Calculated properties

crystal & space group & observed & method & result \\
\hline
CaRuO3 & R-3 & - & r²SCAN shifted to the HSE06 gap & refractive index extrapolated to infinite wavelength 2.37; ion-clamped dielectric constant 5.63; refractive index at 589 nm 2.70; birefringence in the long-wavelength limit 0.248; Δn at 589 nm 0.280; direct-transition absorption onset at α = 1 × 10⁴ cm⁻¹ 2.18 eV \\
Tl3Mg2ZnF9 & P-3m1 & - & r²SCAN shifted to the HSE06 gap & refractive index extrapolated to infinite wavelength 1.79; ion-clamped dielectric constant 3.19; refractive index at 589 nm 1.82; birefringence in the long-wavelength limit 0.000; Δn at 589 nm 0.000; reciprocal dispersive power 34 \\
AuInTe2 & I-42m & AuInTe2 (amorphous): refractive index = 3.8 (film, at 650 nm) & r²SCAN+rVV10 shifted to the HSE06 gap & refractive index extrapolated to infinite wavelength 2.96; ion-clamped dielectric constant 8.78; refractive index at 589 nm 3.52; birefringence in the long-wavelength limit 0.083; Δn at 589 nm 0.043; direct-transition absorption onset at α = 1 × 10⁴ cm⁻¹ 2.11 eV \\
tetragonal Ca$_2$SiO$_3$Cl$_2$ & I4/m, no. 87 & - & r²SCAN shifted to the HSE06 gap & refractive index extrapolated to infinite wavelength 1.72; ion-clamped dielectric constant 2.95; refractive index at 589 nm 1.74; birefringence in the long-wavelength limit 0.015; Δn at 589 nm 0.016; reciprocal dispersive power 52 \\
rhombohedral CdCN$_2$ & R$\bar{3}$m, no. 166 & - & r²SCAN shifted to the HSE06 gap & refractive index extrapolated to infinite wavelength 2.02; ion-clamped dielectric constant 4.09; refractive index at 589 nm 2.07; birefringence in the long-wavelength limit 0.668; Δn at 589 nm 0.733; reciprocal dispersive power 28 \\
monoclinic C$_{18}$H$_{16}$Ge & C2/c, no. 15 & - & r²SCAN+rVV10 shifted to the HSE06 gap & refractive index extrapolated to infinite wavelength 1.81; ion-clamped dielectric constant 3.29; refractive index at 589 nm 1.88; birefringence in the long-wavelength limit 0.156; Δn at 589 nm 0.185; reciprocal dispersive power 17 \\
orthorhombic IrAsS & Pca2$_1$, no. 29 & - & r²SCAN shifted to the HSE06 gap & refractive index extrapolated to infinite wavelength 3.51; ion-clamped dielectric constant 12.3; refractive index at 589 nm 3.86; birefringence in the long-wavelength limit 0.006; Δn at 589 nm 0.009; direct-transition absorption onset at α = 1 × 10⁴ cm⁻¹ 3.06 eV \\
trigonal PbGd$_2$At$_2$ & P$\bar{3}$m1, no. 164 & - & r²SCAN+rVV10 shifted to the HSE06 gap & refractive index extrapolated to infinite wavelength 3.59; ion-clamped dielectric constant 12.9; refractive index at 589 nm 2.38; birefringence in the long-wavelength limit 0.827; Δn at 589 nm 1.400; direct-transition absorption onset at α = 1 × 10⁴ cm⁻¹ 0.83 eV \\
TaTe2Br6 & P-1 & - & r²SCAN+rVV10 shifted to the HSE06 gap & refractive index extrapolated to infinite wavelength 2.71; ion-clamped dielectric constant 7.34; refractive index at 589 nm 2.69; birefringence in the long-wavelength limit 0.608; Δn at 589 nm 0.530; direct-transition absorption onset at α = 1 × 10⁴ cm⁻¹ 1.36 eV \\
rhombohedral Be$_2$CsSbCl$_8$ & R$\bar{3}$, no. 148 & - & r²SCAN+rVV10 shifted to the HSE06 gap & refractive index extrapolated to infinite wavelength 1.92; ion-clamped dielectric constant 3.69; refractive index at 589 nm 1.99; birefringence in the long-wavelength limit 0.014; Δn at 589 nm 0.018; reciprocal dispersive power 19 \\
orthorhombic Ga$_2$Li$_2$GeS$_6$ & Fdd2, no. 43 & - & r²SCAN shifted to the HSE06 gap & refractive index extrapolated to infinite wavelength 2.19; ion-clamped dielectric constant 4.79; refractive index at 589 nm 2.27; birefringence in the long-wavelength limit 0.026; Δn at 589 nm 0.029; reciprocal dispersive power 19 \\
CsKBeBr4 & P21/m & - & r²SCAN+rVV10 shifted to the HSE06 gap & refractive index extrapolated to infinite wavelength 1.73; ion-clamped dielectric constant 2.99; refractive index at 589 nm 1.76; birefringence in the long-wavelength limit 0.009; Δn at 589 nm 0.009; reciprocal dispersive power 40 \\
trigonal Cs$_2$AlN$_5$O$_{15}$ & P3$_1$21, no. 152 & - & r²SCAN shifted to the HSE06 gap & refractive index extrapolated to infinite wavelength 1.58; ion-clamped dielectric constant 2.48; refractive index at 589 nm 1.60; birefringence in the long-wavelength limit 0.098; Δn at 589 nm 0.105; reciprocal dispersive power 43 \\
Cs3PdCl5 & P4/mbm & - & r²SCAN+rVV10 shifted to the HSE06 gap & refractive index extrapolated to infinite wavelength 1.72; ion-clamped dielectric constant 2.96; refractive index at 589 nm 1.76; birefringence in the long-wavelength limit 0.055; Δn at 589 nm 0.064; reciprocal dispersive power 27 \\
rhombohedral Sn$_2$AuSeS$_3$ & R$\bar{3}$m, no. 166 & - & r²SCAN+rVV10 shifted to the HSE06 gap & refractive index extrapolated to infinite wavelength 3.03; ion-clamped dielectric constant 9.17; refractive index at 589 nm 3.64; birefringence in the long-wavelength limit 0.330; Δn at 589 nm 0.832; direct-transition absorption onset at α = 1 × 10⁴ cm⁻¹ 1.32 eV \\
cubic Cr$_3$B$_7$O$_{13}$Cl & F$\bar{4}$3c, no. 219 & - & r²SCAN+U shifted to the HSE06 gap & refractive index extrapolated to infinite wavelength 1.74; ion-clamped dielectric constant 3.02; refractive index at 589 nm 1.75; reciprocal dispersive power 67; direct-transition absorption onset at α = 1 × 10⁴ cm⁻¹ 4.62 eV; theoretical energy difference ΔE (absorption onset minus band gap) 0.03 eV \\
monoclinic LuI$_3$O$_9$ & P2$_1$/c, no. 14 & - & r²SCAN shifted to the HSE06 gap & refractive index extrapolated to infinite wavelength 2.00; ion-clamped dielectric constant 3.98; refractive index at 589 nm 2.04; birefringence in the long-wavelength limit 0.095; Δn at 589 nm 0.104; reciprocal dispersive power 29 \\
monoclinic V$_5$RbS$_8$ & Cm, no. 8 & - & r²SCAN shifted to the HSE06 gap & refractive index extrapolated to infinite wavelength 3.23; ion-clamped dielectric constant 10.4; refractive index at 589 nm 3.52; birefringence in the long-wavelength limit 0.274; Δn at 589 nm 0.571; direct-transition absorption onset at α = 1 × 10⁴ cm⁻¹ 1.48 eV \\
orthorhombic AlScCa$_2$Se$_5$ & Cmc2$_1$, no. 36 & - & r²SCAN shifted to the HSE06 gap & refractive index extrapolated to infinite wavelength 2.48; ion-clamped dielectric constant 6.15; refractive index at 589 nm 2.65; birefringence in the long-wavelength limit 0.026; Δn at 589 nm 0.054; direct-transition absorption onset at α = 1 × 10⁴ cm⁻¹ 2.83 eV \\
triclinic CaGa$_2$Se$_4$O$_{12}$ & P$\bar{1}$, no. 2 & - & r²SCAN shifted to the HSE06 gap & refractive index extrapolated to infinite wavelength 1.89; ion-clamped dielectric constant 3.55; refractive index at 589 nm 1.92; birefringence in the long-wavelength limit 0.126; Δn at 589 nm 0.134; reciprocal dispersive power 39 \\
monoclinic TaRbO$_3$ & - & - & r²SCAN shifted to the HSE06 gap & refractive index extrapolated to infinite wavelength 1.86; ion-clamped dielectric constant 3.46; refractive index at 589 nm 1.90; birefringence in the long-wavelength limit 0.013; Δn at 589 nm 0.013; reciprocal dispersive power 35 \\
monoclinic BiSrNaO$_3$ & P2$_1$/m, no. 11 & - & r²SCAN shifted to the HSE06 gap & refractive index extrapolated to infinite wavelength 2.10; ion-clamped dielectric constant 4.41; refractive index at 589 nm 2.19; birefringence in the long-wavelength limit 0.104; Δn at 589 nm 0.119; reciprocal dispersive power 17 \\
BaCr2O7 & C2/c & - & r²SCAN shifted to the HSE06 gap & refractive index extrapolated to infinite wavelength 2.02; ion-clamped dielectric constant 4.10; refractive index at 589 nm 2.11; birefringence in the long-wavelength limit 0.027; Δn at 589 nm 0.029; reciprocal dispersive power 17 \\
rhombohedral ScAuSe$_2$ & R$\bar{3}$m, no. 166 & - & r²SCAN+rVV10 shifted to the HSE06 gap & refractive index extrapolated to infinite wavelength 2.72; ion-clamped dielectric constant 7.38; refractive index at 589 nm 3.06; birefringence in the long-wavelength limit 0.347; Δn at 589 nm 0.336; direct-transition absorption onset at α = 1 × 10⁴ cm⁻¹ 2.47 eV \\